First-principles data

Within the Bethe-Salpeter equation for an X-ray absorption spectrum (on r2SCAN's bands), Sr2Hf7O16 [#148] (element: O, site: O4) (remark: at one of O's 4 sites) is found to have a cross-section at the first peak of the O K edge by the Bethe-Salpeter equation of 1.63 Mb.